First-principles data

When MnCo [Pmma, No. 51] (-0.5% biaxial strain in the (001) plane) is calculated with HSE06 (remark: without LO-TO splitting), the highest Γ-point phonon frequency is 332 1/cm.

When H4FeO2Br2 [C2/m] is calculated with SevenNet-0 (machine-learned potential) (remark: doubtful: it relaxed to a cell whose proportions differ from the given one's by over 8%; without LO-TO splitting), the highest Γ-point phonon frequency is 3506 1/cm.

When Y$_{3}$NbO$_{7}$ [Pnma, No. 62] is calculated with MACE-MPA-0 (machine-learned potential) (remark: without LO-TO splitting), the highest Γ-point phonon frequency is 849 1/cm.

When CdHg$_{2}$Zn$_{2}$S$_{5}$ [I-4m2, No. 119] is calculated with r2SCAN (remark: without LO-TO splitting), the highest Γ-point phonon frequency is 305 1/cm.

When Cs$_{5}$TlCl$_{6}$ [C2/m, No. 12] is calculated with r2SCAN+rVV10 (remark: without LO-TO splitting), the highest Γ-point phonon frequency is 144 1/cm.

When Ba$_{2}$N$_{2}$Cl [C2/c, No. 15] is calculated with r2SCAN (remark: without LO-TO splitting), the highest Γ-point phonon frequency is 1296 1/cm.

When Ti$_{2}$CuPd$_{5}$ [I4/mmm, No. 139] (-1.2% biaxial strain in the (001) plane) is calculated with CHGNet 0.3.0 (machine-learned potential) (remark: without LO-TO splitting), the highest Γ-point phonon frequency is 188 1/cm.

When FrLi3S2 [P-3m1] (+1% biaxial strain in the (10-10) plane) is calculated with PBEsol (remark: without LO-TO splitting), the highest Γ-point phonon frequency is 660 1/cm.

When Y$_{2}$AlN$_{3}$ [Immm, No. 71] (+1.6% biaxial strain in the (010) plane) is calculated with r2SCAN (remark: without LO-TO splitting), the highest Γ-point phonon frequency is 570 1/cm.

When MgPb$_{2}$Zn$_{2}$Se$_{5}$ [I-4m2, No. 119] is calculated with HISS (remark: without LO-TO splitting), the highest Γ-point phonon frequency is 314 1/cm.

We ran PET-OMAD-S (machine-learned potential) on Cd$_{4}$Hg$_{2}$STe$_{5}$ [P3m1, No. 156] (-2% biaxial strain in the (0001) plane) (remark: without LO-TO splitting) and found that its highest Γ-point phonon frequency is 265 1/cm.

When NiCuAl [Cmcm, No. 63] (+2.4% biaxial strain in the (010) plane, other dimensions held) is calculated with PET-OMat-S (machine-learned potential) (remark: without LO-TO splitting), the highest Γ-point phonon frequency is 307 1/cm.

When SnSiO$_{4}$ [F-43m, No. 216] is calculated with r2SCAN (remark: without LO-TO splitting), the highest Γ-point phonon frequency is 1108 1/cm.

When AuInBi [P6$_{3}$mc, No. 186] is calculated with r2SCAN (remark: without LO-TO splitting), the highest Γ-point phonon frequency is 121 1/cm.

We ran r2SCAN+U+rVV10 on Ni(H$_{2}$PO$_{4}$)$_{2}$·2H$_{2}$O [P2$_{1}$/c, No. 14] (remark: without LO-TO splitting) and found that its highest Γ-point phonon frequency is 3384 1/cm.

When ZnLaPt2Al2 [P-3m1] (on the lattice of MgLaPt2Al2) is calculated with SevenNet-l3i5 (machine-learned potential) (remark: without LO-TO splitting), the highest Γ-point phonon frequency is 252 1/cm.